Ag2ZnSiTe4 in I-4
functional: r²SCAN+rVV10, harmonic
upper-to-lower edge frequency ratio of the lowest phonon band gap (r2SCAN, 1 if no gap): 1.15
DFT-r2SCAN zero point energy: 24.6 meV per atom
harmonic vibrational entropy at 298 K from r2SCAN: 345.6 J/(mol K)

LiTaAl<sub>2</sub> in P4/mmm, No. 123
functional: r²SCAN, harmonic
upper-to-lower edge frequency ratio of the lowest phonon band gap (r2SCAN, 1 if no gap): 1.3
DFT-r2SCAN zero point energy: 49.5 meV per atom
harmonic vibrational entropy at 298 K from r2SCAN: 98.0 J/(mol K)

Li<sub>2</sub>O in P-62m, No. 189
functional: r²SCAN, harmonic
upper-to-lower edge frequency ratio of the lowest phonon band gap (r2SCAN, 1 if no gap): 1
DFT-r2SCAN zero point energy: 76.8 meV per atom
harmonic vibrational entropy at 298 K from r2SCAN: 42.9 J/(mol K)
expt.: Li2O (cubic, Fm-3m): standard entropy = 37.6 J/(mol K) (298.15 K)

Sr<sub>2</sub>GaTaO<sub>6</sub> in I4/m, No. 87
functional: r²SCAN, harmonic
upper-to-lower edge frequency ratio of the lowest phonon band gap (r2SCAN, 1 if no gap): 1.08
DFT-r2SCAN zero point energy: 59.5 meV per atom
harmonic vibrational entropy at 298 K from r2SCAN: 224 J/(mol K)

K<sub>3</sub>As<sub>2</sub>Te<sub>4</sub> in P2<sub>1</sub>/c, No. 14
functional: r²SCAN, harmonic
upper-to-lower edge frequency ratio of the lowest phonon band gap (r2SCAN, 1 if no gap): 1.08
DFT-r2SCAN zero point energy: 18.3 meV per atom
harmonic vibrational entropy at 298 K from r2SCAN: 442.8 J/(mol K)

Ag<sub>2</sub>BeSnSe<sub>4</sub> in I-4, No. 82
functional: r²SCAN+rVV10, harmonic
upper-to-lower edge frequency ratio of the lowest phonon band gap (r2SCAN, 1 if no gap): 1.21
DFT-r2SCAN zero point energy: 31.0 meV per atom
harmonic vibrational entropy at 298 K from r2SCAN: 312.8 J/(mol K)

Pd<sub>3</sub>SnH in Pm-3m, No. 221, element: Pd
functional: r²SCAN, harmonic
upper-to-lower edge frequency ratio of the lowest phonon band gap (r2SCAN, 1 if no gap): 1.43
DFT-r2SCAN zero point energy: 32.7 meV per atom
harmonic vibrational entropy at 298 K from r2SCAN: 180.0 J/(mol K)
centroid of the Pd-projected phonon DOS calculated with r2SCAN: 115 cm-1
r²SCAN average force constant of palladium: 96 N/m
RMS displacement of Pd along one axis at 0 K (r2SCAN): 0.0413 Å

Na<sub>3</sub>VO<sub>4</sub> in Imma, No. 74
functional: r²SCAN, harmonic
upper-to-lower edge frequency ratio of the lowest phonon band gap (r2SCAN, 1 if no gap): 1.09
DFT-r2SCAN zero point energy: 63.3 meV per atom
harmonic vibrational entropy at 298 K from r2SCAN: 176.0 J/(mol K)
expt.: Na3VO4 (phase not stated): standard entropy = 189.6 J/(mol K) (298 K)

AlAgK<sub>2</sub>As<sub>2</sub> in Ibam
functional: r²SCAN, harmonic
upper-to-lower edge frequency ratio of the lowest phonon band gap (r2SCAN, 1 if no gap): 1.05
DFT-r2SCAN zero point energy: 26.3 meV per atom
harmonic vibrational entropy at 298 K from r2SCAN: 234.0 J/(mol K)

Li2BaS2 in I4/mmm
functional: r²SCAN+rVV10, harmonic
upper-to-lower edge frequency ratio of the lowest phonon band gap (r2SCAN, 1 if no gap): 1.14
DFT-r2SCAN zero point energy: 45.5 meV per atom
harmonic vibrational entropy at 298 K from r2SCAN: 136.0 J/(mol K)

Sc<sub>3</sub>TiCo<sub>4</sub> in Im-3m, No. 229
functional: r²SCAN, harmonic
upper-to-lower edge frequency ratio of the lowest phonon band gap (r2SCAN, 1 if no gap): 1
DFT-r2SCAN zero point energy: 36.7 meV per atom
harmonic vibrational entropy at 298 K from r2SCAN: 227.2 J/(mol K)

MoNOF7 in P1
functional: r²SCAN+rVV10, harmonic
upper-to-lower edge frequency ratio of the lowest phonon band gap (r2SCAN, 1 if no gap): 1.05
DFT-r2SCAN zero point energy: 69.1 meV per atom
harmonic vibrational entropy at 298 K from r2SCAN: 245 J/(mol K)

rock-salt CdS
functional: r²SCAN+rVV10, harmonic
upper-to-lower edge frequency ratio of the lowest phonon band gap (r2SCAN, 1 if no gap): 1
DFT-r2SCAN zero point energy: 27.3 meV per atom
harmonic vibrational entropy at 298 K from r2SCAN: 74.6 J/(mol K)
expt.: CdS (wurtzite, P63mc): standard entropy = 71 J/(mol K) (298 K)

NiAs-type ScTe in P6<sub>3</sub>/mmc, No. 194
functional: r²SCAN, harmonic
upper-to-lower edge frequency ratio of the lowest phonon band gap (r2SCAN, 1 if no gap): 1
DFT-r2SCAN zero point energy: 26.4 meV per atom
harmonic vibrational entropy at 298 K from r2SCAN: 74.2 J/(mol K)

SrGe2 in P-3m1
functional: r²SCAN, harmonic
upper-to-lower edge frequency ratio of the lowest phonon band gap (r2SCAN, 1 if no gap): 1.17
DFT-r2SCAN zero point energy: 25.6 meV per atom
harmonic vibrational entropy at 298 K from r2SCAN: 114.6 J/(mol K)

ordered LiGa<sub>0.75</sub>Al<sub>0.25</sub>Ge in P-4m2, No. 115
functional: r²SCAN, harmonic
upper-to-lower edge frequency ratio of the lowest phonon band gap (r2SCAN, 1 if no gap): 1.08
DFT-r2SCAN zero point energy: 41.2 meV per atom
harmonic vibrational entropy at 298 K from r2SCAN: 83.1 J/(mol K)

Sc<sub>5</sub>Zr<sub>3</sub>N<sub>8</sub> in R-3m, No. 166, element: N
functional: r²SCAN, harmonic
upper-to-lower edge frequency ratio of the lowest phonon band gap (r2SCAN, 1 if no gap): 1.11
DFT-r2SCAN zero point energy: 68.5 meV per atom
harmonic vibrational entropy at 298 K from r2SCAN: 256 J/(mol K)
centroid of the N-projected phonon DOS calculated with r2SCAN: 484 cm-1
r²SCAN average force constant of nitrogen: 196 N/m
RMS displacement of N along one axis at 0 K (r2SCAN): 0.0509 Å

Hg<sub>2</sub>Ge<sub>2</sub>AsP<sub>3</sub> in C2
functional: r²SCAN, harmonic
upper-to-lower edge frequency ratio of the lowest phonon band gap (r2SCAN, 1 if no gap): 1.17
DFT-r2SCAN zero point energy: 36.0 meV per atom
harmonic vibrational entropy at 298 K from r2SCAN: 277.6 J/(mol K)

BiOF in I-4
functional: r²SCAN, harmonic
upper-to-lower edge frequency ratio of the lowest phonon band gap (r2SCAN, 1 if no gap): 1
DFT-r2SCAN zero point energy: 43.0 meV per atom
harmonic vibrational entropy at 298 K from r2SCAN: 94.2 J/(mol K)

Sr2ZnWO6 in P21/c
functional: r²SCAN, harmonic
upper-to-lower edge frequency ratio of the lowest phonon band gap (r2SCAN, 1 if no gap): 1.09
DFT-r2SCAN zero point energy: 57.6 meV per atom
harmonic vibrational entropy at 298 K from r2SCAN: 237 J/(mol K)

D022-TiGa<sub>3</sub>
functional: r²SCAN, harmonic
upper-to-lower edge frequency ratio of the lowest phonon band gap (r2SCAN, 1 if no gap): 1
DFT-r2SCAN zero point energy: 31.9 meV per atom
harmonic vibrational entropy at 298 K from r2SCAN: 129.2 J/(mol K)
C<sub>V</sub> per unit volume at 298 K (r²SCAN, harmonic): 2.52 MJ/(m³·K)

MgSiO<sub>3</sub> in C2/m, No. 12
functional: r²SCAN, harmonic
upper-to-lower edge frequency ratio of the lowest phonon band gap (r2SCAN, 1 if no gap): 1.09
DFT-r2SCAN zero point energy: 90.8 meV per atom
harmonic vibrational entropy at 298 K from r2SCAN: 60.5 J/(mol K)
expt.: MgSiO3 (enstatite (orthorhombic), Pbca): standard entropy = 66.17 J/(mol K) (298.15 K)

SrHf12S8 in P2/m
functional: r²SCAN, harmonic
upper-to-lower edge frequency ratio of the lowest phonon band gap (r2SCAN, 1 if no gap): 1.27
DFT-r2SCAN zero point energy: 34.1 meV per atom
harmonic vibrational entropy at 298 K from r2SCAN: 676 J/(mol K)

Ba4TiBi4 in P42/nmc
functional: r²SCAN+rVV10, harmonic
upper-to-lower edge frequency ratio of the lowest phonon band gap (r2SCAN, 1 if no gap): 2
DFT-r2SCAN zero point energy: 16.1 meV per atom
harmonic vibrational entropy at 298 K from r2SCAN: 460.8 J/(mol K)